Simulation summary

PET-OMat-S (machine-learned potential) run on BaHgO2 [R-3m, rhombohedral] finished: unit cell volume (hexagonal axes, Z = 3) = 301.1 Å³
DFT-LDA run on InGaPAs [Pmm2, orthorhombic] finished: unit cell volume = 93.68 Å³, number of atoms in the cell = 4, volume per atom = 23.42 Å³